| compound | space group | system | theory | result |
|---|---|---|---|---|
| Sr2SmSbO6 | P21/c | - | r²SCAN | bulk modulus B0 141 GPa |
| tetragonal FeCrTeO6 | P42nm, tetragonal | (110) surface | r²SCAN | γ_surf 1.09 J/m² |